Computed values

Hf2FeSi in Pmmn was studied in MACE-MPA-0 (machine-learned potential), where its G_VRH equals 60.58 GPa, its polycrystalline Young's modulus (Hill) equals 158.2 GPa, its ΔE relative to Cmcm equals -14.51 meV atom⁻¹, its ν (Hill average) equals 0.306, its longitudinal acoustic velocity (polycrystalline average) equals 4.450 km s⁻¹ and its S-wave velocity of the polycrystalline material equals 2.353 km s⁻¹.
wurtzite aluminum antimonide in P6_3mc, no. 186 was studied in r2SCAN+rVV10, where its formation energy from the elements equals -0.23 eV/atom. In the lab, AlSb (cubic, F-43m) shows a formation enthalpy of -50.2 kJ/mol (298 K).
Y6Zn2S in P2_1/c, no. 14 was studied in r2SCAN, where its net magnetization equals 0.095 T and its DOS spin polarization at EF equals 77 %.
barium acetylide in C2/c, no. 15 was studied in r2SCAN, where its conduction-band effective mass equals 0.54 m0.
Hf3Fe8Zn in R3m, no. 160 was studied in r2SCAN, where its worst-axis resistivity scaling figure of merit ρ0 × λ equals 20.7 ×10⁻¹⁶ Ω m² and its transport spin polarization equals 44 %.
Within r2SCAN+U, the (11-20) surface of Rb2Nb6VCl18 in R-3 (ending in half a plane of Cl over 2 Cl, Cl, Nb, half a plane of Cl and NbCl, from the bulk band edges) is found to have a surface electron affinity of 4.26 eV.
Within r2SCAN, Li2S in Pnma is found to have a conduction-band effective mass of 0.85 m0.
Gd2Pt in Pnma was studied in r2SCAN, where its per-atom electron population of the occupied Gd(5d) states equals 2.1, its occupied Gd 5d band centre relative to EF equals -2.09 eV, its per-atom electron population of the occupied Gd(4f) states equals 7.0, its occupied Gd 4f band centre relative to EF equals -5.56 eV, its per-atom electron population of the occupied Pt(5d) states equals 8.9 and its occupied Pt 5d band centre relative to EF equals -3.61 eV.
a HfS3 (001) [P2_1/m]/CaMgC2O6 (21-34) [R-3] stack was studied in r2SCAN+rVV10, where its W_sep equals 0.26 J m-2, its shortest interatomic distance across the interface equals 2.90 Å and its interfacial dipole shift equals -0.26 eV.
Within r2SCAN, BaCu2In3 in P6/mmm, no. 191 is found to have an optical dielectric constant (real part, 633 nm) of -12 and an ε2 at 633 nm of 16.
Within r2SCAN, half-Heusler TbPtSb is found to have a maximum e33 over all directions of 0.38 C m⁻², a max. longitudinal piezo coefficient d of 3.6 pC/N, a maximum shear piezoelectric coefficient d of 6.3 pC/N, a magnitude of the hydrostatic piezoelectric coefficient dh of 0.0 pC/N, a longitudinal piezoelectric g constant maximised over direction of 21.0 mV m/N and a maximum piezoelectric coupling k² for the thickness mode of 0.5 %.
RbK2GaSb2 in Ibam, no. 72 was studied in r2SCAN+rVV10, where its Vzz at the Sb nucleus equals -23.3 ×10²¹ V/m², its Sb-site field-gradient asymmetry parameter equals 0.52, its magnitude of e²qQ/h at the Sb site equals 306 MHz and its highest Sb NQR frequency equals 87.8 MHz.
Within r2SCAN, Y3ScO in Pm-3m, no. 221 is found to have a density ρ of 4.64 g/cm³, an energy relative to competing phases of 97 meV atom⁻¹, a cohesion energy of 5.04 eV/atom and an electronic density of states at the Fermi level N(EF) of 0.87 per eV per atom.
Within DD-RSH-CAM, interstitial In in wurtzite InAs in P63mc (remark: further charges may be stable) is found to have a (+2/+1) level relative to the valence band maximum of 0.02 eV, a (+2/+1) level's depth below the conduction band minimum of 0.54 eV, a (+1/0) level relative to the valence band maximum of 0.56 eV and a (+1/0) level's depth below the conduction band minimum of 0.00 eV.
MnN2F4 in C2/m, no. 12 was studied in r2SCAN+U+rVV10, where its stiffness matrix element C46 equals -0.3 GPa.
BaDyIO6 in P312 was studied in r2SCAN, where its cell volume per atom equals 16.9 Å³ per atom.
Sr2TlTaO6 in Fm-3m, no. 225 was studied in PBEsol, where its wavenumber of the lowest-lying optical phonon at the Brillouin zone centre (negative if imaginary) equals -196.4 cm⁻¹, its one-third of the trace of the high-frequency dielectric tensor equals 4.940, its mean long-wavelength refractive index equals 2.223 and its birefringence (ne − no) equals 0.000.
Ta3Ir4Al in P4/mmm, no. 123 was studied in r2SCAN, where its ratio of the second-largest to the largest principal plasma energy equals 1, its planar-surface αs equals 42 %, its visible light transmission (VLT) at 200 nm film thickness equals 0.00 %, its plasmonic quality factor −ε1/ε2 at 555 nm equals 0.00, its R(555 nm) equals 50 % and its polarization-dependent reflectance difference (555 nm) equals 5 points.
Within r2SCAN shifted to the HSE06 gap, chalcopyrite magnesium silicon arsenide in I-42d, no. 122 is found to have a calculated absorption onset energy minus bandgap of 0.77 eV, a direct absorption edge (α = 10 μm⁻¹) of 2.93 eV, a direct-transition absorption coefficient α(589 nm) of 0.0071 per μm and an ideal solar conversion efficiency of a 0.5 micron thick PV cell without phonon-assisted absorption of 7.5 %.
Within r2SCAN, LaSc2Ga in P4/mmm, no. 123 is found to have a magnetization M of 0.00 μ_B/atom.
ZrNi4Ru in F-43m, no. 216 was studied in r2SCAN, where its imaginary part of the dielectric constant due to interband transitions at 0.5 eV equals 83, its imaginary part of the dielectric constant due to interband transitions at 0.75 eV equals 101, its imaginary part of the dielectric constant due to interband transitions at 1 eV equals 72, its imaginary part of the dielectric constant due to interband transitions at 1.25 eV equals 44, its imaginary part of the dielectric constant due to interband transitions at 1.5 eV equals 37 and its imaginary part of the dielectric constant due to interband transitions at 2 eV equals 24.
A (11-20)-oriented surface of BaPdAgZn in R3m, no. 160 (9.0 Å film) was studied in r2SCAN (remark: doubtful), where its density of states N(E) averaged over approximately EF ± 0.2 eV equals 0.365 states/eV per atom.
Zr2RuIr3Si4 in P-4m2, no. 115 was studied in r2SCAN, where its wavelength at the reflectance minimum equals 700 nm and its reflectivity at the dip equals 40 %.
Within r2SCAN, VW2B4 in Immm is found to have a degree of elongation of the equilibrium particle shape of 1.06, a flatness of the Wulff polyhedron of 1.11, a percentage area of the main crystallographic form in the equilibrium habit of 62.6 %, an area-averaged γ of the equilibrium crystal shape (ECS) of 2.33 J m-2 and a formation energy ΔEf for a 5 nm crystallite of -0.341 eV/atom.